Simulation summary

compound  space group  theory  result
Ga4Se3S  Cm  BEEF-vdW  cell volume V (16 atoms) 422.2 Å³
Al4 O9 V2  #165  r2SCANh  cell volume V (30 atoms) 270.0 Å³
Ag1 Cu2 In1 S4  #121  PET-OMat-S (machine-learned potential)  cell volume V (Z = 2) 336.3 Å³
Gd6Y6Mg3Al10Si6O48  R-3  r2SCAN  cell volume V (hexagonal axes, Z = 3) 2659 Å³